Calculated properties

With r2SCAN+rVV10, we obtain for MgCd₃Se₄ (210) (P-43m) (terminated by half a plane of Cd, with half a plane of Se, Mg (out of MgCd) and 2 Se beneath and, on the other side, terminated by Cd (out of MgCd), with half a plane of Se, half a plane of Cd and 2 Se beneath) a mean specific surface energy of 0.59 J m⁻² and an average tensile surface stress (τ_11 + τ_22)/2 of 0.1 N/m.
Calculations on CaNbO₂N (P2₁/c) with r2SCAN yield a formation enthalpy of -2.48 eV/atom.
Calculations on C11H10ClNO2S (P-1) with r2SCAN+rVV10 yield a m_h* (∥ a) of 1.4 mₑ and a m_h* (9° from b*) of 21 mₑ.
With HSE03, we obtain for a (001)-oriented film of Ba₃Au₂Ge₄ (thickness: approx. 9 Å, indexing: ordered cell, substitution: Sr for outermost Ba) a workfunction of 3.61 eV.
Calculations on Sc₄Zr (I4/m) with r2SCAN yield a spectral reflectance R(λ) at 450 nm of 48 %, a spectral reflectance R(λ) at 550 nm of 53 %, a spectral reflectance R(λ) at 633 nm of 55 % and a spectral reflectance R(λ) at 650 nm of 55 %.
Calculations on ScMgPt₄Ga₂ (P4/mmm) with r2SCAN yield a Mg quadrupolar coupling magnitude of 1.74 MHz and a highest ν_NQR(Mg) of 0.522 MHz.
With HSE06 + SOC, we obtain for conduction-band electrons in MgZn₃S₄ (Pm) an absolute Seebeck coefficient S(T = 300 K) at doping level N = 1e+18 cm⁻³ of -298 μV K⁻¹, an absolute Seebeck coefficient S(T = 300 K) at doping level N = 1e+19 cm⁻³ of -124 μV K⁻¹ and an absolute Seebeck coefficient S(T = 300 K) at doping level N = 1e+20 cm⁻³ of -32 μV K⁻¹.
Calculations on CuAuAl (C2/m) with r2SCAN yield an electronic density of states N(E_F) with SO coupling of 0.27 per eV per atom.
With a model fitted to full electron-phonon transport (PBEsol, on bands fitted to HSE06's), we obtain for spinel Lu₂CdS₄ a maximum n-type power factor (direction-averaged, from a model fitted to full matrix elements) of 2.6 μW/(cm K²).
With PBEsol, we obtain for Hg₃NI₃ (Pm) a polycrystalline shear modulus in the Voigt-Reuss-Hill approximation of 7.12 GPa, a polycrystalline Young's modulus (Hill) of 19.64 GPa, an isotropic Poisson ratio (VRH) of 0.378, a polycrystalline longitudinal sound velocity of 2.156 km s⁻¹, a v_t (polycrystal) of 0.954 km s⁻¹ and a Debye temperature derived from elastic moduli of 102.9 K.
Calculations on VN (P-62m) (in the unit cell of TiN) with r2SCAN (remark: without LO-TO splitting) yield a highest-frequency Γ mode without LO–TO splitting of 628 cm^-1.
Calculations on In0.4375Ga0.5625P/GaAs0.875Sb0.125 on AlAs(110) with HSE06 + SOC yield a conduction band lineup (second layer measured from the first layer) of -0.183 eV, a valence band lineup (first layer measured from the second layer) of -0.658 eV, a computed E_g(first layer) of 1.90 eV and a computed E_g(second layer) of 1.06 eV.
With HSEsol, we obtain for Ta₃Ru₂Al (P4/mmm) a density of states within about 0.4 eV of the Fermi energy of 0.462 states/eV per atom.
With r2SCAN+rVV10, we obtain for K₅InSe₄ (110) (Pmn2₁) a specific surface energy of 0.29 J m⁻².
With r2SCAN + SOC, we obtain for conduction-band electrons in delta-GeS₂ a largest ratio of power factor to scattering time at 300 K with a thermopower of at least 100 μV/K in magnitude of 5.0 ×10¹⁰ W/(m K² s).
Calculations on Bi₂MgPtO₆ (P2₁/c) with r2SCAN yield an electron effective mass along a direction 9° from [001] of 0.70 mₑ, an electron effective mass along [010] of 0.82 mₑ and a m_e* (9° from a*) of 0.91 mₑ.
Calculations on chalcopyrite MnGeAs₂ with HSE06+D3 yield a V/N of 22.9 Å³/atom.
Calculations on BaSm₂Te₄ (Pnma) with r2SCAN+rVV10 yield a 44 component of the elastic stiffness tensor in Voigt notation of 26.1 GPa, a 55 component of the elastic stiffness tensor in Voigt notation of 15.1 GPa and a 66 component of the elastic stiffness tensor in Voigt notation of 21.6 GPa.
With r2SCAN, we obtain for Sr2IrPtIn4 (Amm2) a shear modulus of elasticity of 30.6 GPa, a Young's modulus of elasticity of 78.6 GPa, a ν of 0.28, a mass per unit volume of 8.68 g/cm^3, an incompressibility K of 57.0 GPa and a universal elastic anisotropy (A_U) of 0.90.
With r2SCAN, we obtain for UNiAs₂ (P4/nmm) a mass per unit volume of 10.1 g/cm^3.
With r2SCAN, we obtain for Ca₄Ga₂N (I4₁/amd) a bulk resistivity times mean free path along the axis where the product is largest of 104 ×10⁻¹⁶ Ω m².
With r2SCAN, we obtain for AgZn (Cmcm) an unscreened plasma energy of the conduction electrons of 8.72 eV, a lowest principal unscreened plasma frequency of 7.84 eV, a lowest-energy plasmon of 9.41 eV, a negative of the ratio of the real to the imaginary part of the permittivity at 633 nm of 1.2, an opaque-surface solar absorptance α_sol of 22 % and a luminous transmittance of a 10 nm thick film of 32 %.
Calculations on C12H8CuN10 (P21/c) with r2SCAN+rVV10 yield a pressure coefficient of the band gap dE_g/dP of -66.7 meV/GPa, a computed band-gap deformation potential dE_g/d ln V of 1.18 eV, a computed V(∂E_g^dir/∂V) of 1.18 eV and an incompressibility K of 17.7 GPa.
Calculations on InGa₆As₇ (R3m) ((0001) in-plane biaxial strain of -2.4%) with PET-MAD-S 1.6 (machine-learned potential) yield a V/N of 22.8 Å³/atom.